Calculated properties

rhombohedral Ir3Sn2Pb (space group R32); DFT-r2SCAN; lowest zone-centre optic mode frequency (negative when imaginary): 55.76 cm⁻¹
P63/mmc Cr2AlC(0001) on P-6m2 NbN(10-10); r2SCAN+rVV10; work of separation: 4.25 J/m^2; shortest interatomic distance across the interface: 1.89 Å; contact potential difference (CPD): -0.95 eV